Simulation summary

1. In4 Ir1 Pd3 in P4/mmm: r2SCAN meta-GGA energy above hull (E$_{hull}$) 34 meV per atom, cohesive energy E$_{c}$ 4.08 eV per atom, electronic DOS g(E$_{F}$) 0.28 per eV per atom, γ$_{bare}$ 5.28 mJ/(mol K²), mass density 11.69 g/cc, heat of formation with spin-orbit effects included -0.447 eV per atom